First-principles data

[r²SCAN] Sc5PtZn4 (P4/mmm): σ_abs/V for a small spherical nanoparticle in water at λ = 400–700 nm = 20 μm²/μm³, σ_abs/V for a small spherical nanoparticle in water at λ = 700–1350 nm = 7.7 μm²/μm³
[r²SCAN] IrPtSi2 (Pmc21): σ_abs/V for a small spherical nanoparticle in water at λ = 400–700 nm = 7.8 μm²/μm³, σ_abs/V for a small spherical nanoparticle in water at λ = 700–1350 nm = 5.7 μm²/μm³
[r²SCAN] Mg6AlS8 (Fm-3m): σ_abs/V for a small spherical nanoparticle in water at λ = 400–700 nm = 0.90 μm²/μm³, σ_abs/V for a small spherical nanoparticle in water at λ = 700–1350 nm = 13 μm²/μm³
[r²SCAN] Zr4IrPt (P4/mcc): σ_abs/V for a small spherical nanoparticle in water at λ = 400–700 nm = 15 μm²/μm³, σ_abs/V for a small spherical nanoparticle in water at λ = 700–1350 nm = 4.4 μm²/μm³
[r2SCAN+rVV10] Ba2PtGa (R3m): σ_abs/V for a small spherical nanoparticle in water at λ = 400–700 nm = 38 μm²/μm³, σ_abs/V for a small spherical nanoparticle in water at λ = 700–1350 nm = 7.4 μm²/μm³
[r2SCAN+rVV10] La3SbN (P4/mbm): σ_abs/V for a small spherical nanoparticle in water at λ = 400–700 nm = 21 μm²/μm³, σ_abs/V for a small spherical nanoparticle in water at λ = 700–1350 nm = 9.8 μm²/μm³
[r²SCAN] NiPd3 (Pmm2): σ_abs/V for a small spherical nanoparticle in water at λ = 400–700 nm = 16 μm²/μm³, σ_abs/V for a small spherical nanoparticle in water at λ = 700–1350 nm = 3.7 μm²/μm³
[r²SCAN] TiNiGe (Pnma): σ_abs/V for a small spherical nanoparticle in water at λ = 400–700 nm = 15 μm²/μm³, σ_abs/V for a small spherical nanoparticle in water at λ = 700–1350 nm = 4.2 μm²/μm³
[r²SCAN] LaAu2GaGe (P4/nmm): σ_abs/V for a small spherical nanoparticle in water at λ = 400–700 nm = 17 μm²/μm³, σ_abs/V for a small spherical nanoparticle in water at λ = 700–1350 nm = 7.3 μm²/μm³
[r²SCAN] SrY5In6 (Immm): σ_abs/V for a small spherical nanoparticle in water at λ = 400–700 nm = 15 μm²/μm³, σ_abs/V for a small spherical nanoparticle in water at λ = 700–1350 nm = 4.2 μm²/μm³
[r²SCAN] La4Pd12As (Im-3m): σ_abs/V for a small spherical nanoparticle in water at λ = 400–700 nm = 12 μm²/μm³, σ_abs/V for a small spherical nanoparticle in water at λ = 700–1350 nm = 5.6 μm²/μm³
[r²SCAN] Zr3NiIr2Zn2Al (Amm2): σ_abs/V for a small spherical nanoparticle in water at λ = 400–700 nm = 13 μm²/μm³, σ_abs/V for a small spherical nanoparticle in water at λ = 700–1350 nm = 5.3 μm²/μm³
[r²SCAN] Y4SiAs2S (P2/m): σ_abs/V for a small spherical nanoparticle in water at λ = 400–700 nm = 14 μm²/μm³, σ_abs/V for a small spherical nanoparticle in water at λ = 700–1350 nm = 7.3 μm²/μm³
[r²SCAN] Ti3Zn (Pm-3m): σ_abs/V for a small spherical nanoparticle in water at λ = 400–700 nm = 15 μm²/μm³, σ_abs/V for a small spherical nanoparticle in water at λ = 700–1350 nm = 4.3 μm²/μm³
[r²SCAN] Pd5Pt4 (I4/mmm): σ_abs/V for a small spherical nanoparticle in water at λ = 400–700 nm = 13 μm²/μm³, σ_abs/V for a small spherical nanoparticle in water at λ = 700–1350 nm = 1.8 μm²/μm³
[r²SCAN] LaThNi2 (P21/m): σ_abs/V for a small spherical nanoparticle in water at λ = 400–700 nm = 15 μm²/μm³, σ_abs/V for a small spherical nanoparticle in water at λ = 700–1350 nm = 4.9 μm²/μm³